DFT results

compound & symmetry & method & remark & result \\
\hline
YCr$_2$Ge$_2$ & I4/mmm, No. 139 & r2SCAN & - & conventional cell volume (Z = 2) 180.7 Å³ \\
BaSrFe$_4$O$_8$ & P$\bar{3}$1m, No. 162 & PET-OMat-S (machine-learned potential) & not the ground state & unit-cell volume (14 atoms) 219.0 Å³ \\
PtSBr$_2$ & P2$_1$/m, No. 11 & rVV10 & - & volume of the conventional unit cell (Z = 2) 202.9 Å³ \\
Ca3MgCu2 & P4/mmm & BEEF-vdW & - & unit cell volume (Z = 1) 156.9 Å³ \\
LaNiSb$_2$ & P4/nmm, No. 129 & r2SCAN & - & unit-cell volume 197.4 Å³; number of formula units Z 2 \\
orthorhombic InS & Pnnm, No. 58 & PBEsol & - & unit cell volume (8 atoms) 184.5 Å³ \\
Cd$_5$S$_4$Se & R3m, No. 160 & PBE & - & conventional cell volume (hexagonal axes) 804.3 Å³; number of formula units Z 3; volume per atom 26.81 Å³ \\
RbTlSe3 & P21/c & r²SCANh & - & cell volume (20 atoms) 732.6 Å³ \\
Ni$_3$Se$_2$S & P6$_3$/mmc, No. 194 & r2SCAN & - & conventional cell volume 185.5 Å³; number of formula units Z 2 \\
Zr$_2$Ti$_2$Si$_3$ & C2/m, No. 12 & PBEsol & - & cell volume 232.8 Å³; number of atoms in the cell 14 \\
Cs$_2$Cd$_3$Te$_4$ & Ibam, No. 72 & HSE06+D3 & - & cell volume V 1302 Å³; number of atoms in the cell 36 \\
NaPd$_4$Cd$_8$ & I4/mmm, No. 139 & r2SCAN & - & unit cell volume 512.7 Å³; number of formula units Z 2 \\
MnS & P63/mmc & PBE & - & cell volume V 64.41 Å³; number of formula units Z 2 \\
Ti$_2$GeN & R$\bar{3}$m, No. 166 & vdW-DF3-opt2 & - & conventional cell volume (hexagonal axes, Z = 3) 154.0 Å³ \\
Zr$_4$PtCu & I422, No. 97 & PBEsol & - & unit cell volume 227.9 Å³; number of formula units Z 2 \\
WMoO$_6$ & P2$_1$/c, No. 14 & r2SCAN & - & unit cell volume 430.4 Å³; number of atoms in the cell 32 \\
antiperovskite CdCNi$_3$ & Pm$\bar{3}$m, No. 221 & PBEsol & - & cell volume V 55.15 Å³; number of atoms in the cell 5; volume per atom 11.03 Å³ \\
Al$_7$N$_2$P$_3$As$_2$ & Cm, No. 8 & GFN1-xTB (tight binding) & - & unit cell volume 515.3 Å³; number of atoms in the cell 28 \\
Ta$_5$VSe$_4$ & Cmmm, No. 65 & rVV10 & - & cell volume V (20 atoms) 393.3 Å³ \\
YScAl$_4$N$_6$ & Pm, No. 6 & MACE-MPA-0 (machine-learned potential) & - & volume of the conventional unit cell 130.6 Å³; number of formula units Z 1 \\
Mg$_3$FeAl$_9$As$_5$ & P$\bar{6}$2m, No. 189 & PBE & - & unit-cell volume (Z = 1) 323.1 Å³ \\
GeSi$_3$ & P$\bar{4}$m2, No. 115 & PBE & - & volume of the unit cell 85.09 Å³; number of formula units Z 1; volume per atom 21.27 Å³ \\
Ca$_5$Si$_4$B$_{30}$ & Pmma, No. 51 & r2SCAN & - & unit cell volume (Z = 2) 873.6 Å³ \\
Tl$_2$BiP$_2$S$_7$ & C2/c, No. 15 & vdW-DF-cx & - & unit-cell volume 2393 Å³; number of formula units Z 8 \\